a-SiO₂/largely crystalline HfO₂ with a layer of (P,Y)Ox, P:Y = 50:50 | r2SCAN (remark: a learned potential made the glass) | threshold shift -0.352 V | added thickness 3.236 Å | energy per cation from its crystalline oxide -0.652 eV
a-SiO₂/largely crystalline HfO₂ with a layer of (La,Al)Ox, La:Al = 75:25 | r2SCAN (remark: a learned potential made the glass) | threshold shift -0.486 V | added thickness 2.662 Å | energy per cation from its crystalline oxide -0.360 eV